Computed values

a-Sc2O3/GaN interface / dielectric-dependent PBE0 (remark: a learned potential made the glass) / computed insulator band gap 5.78 eV
a-Sr0.9Lu0.1O1.05/4H-SiC interface / dielectric-dependent PBE0 (remark: a learned potential made the glass) / computed insulator band gap 4.352 eV
a-La0.6B0.4O1.5/GaN interface / dielectric-dependent PBE0 (remark: a learned potential made the glass) / computed insulator band gap 6.404 eV
a-In0.7La0.3O1.5/4H-SiC interface / dielectric-dependent PBE0 (remark: a learned potential made the glass) / computed insulator band gap 3.323 eV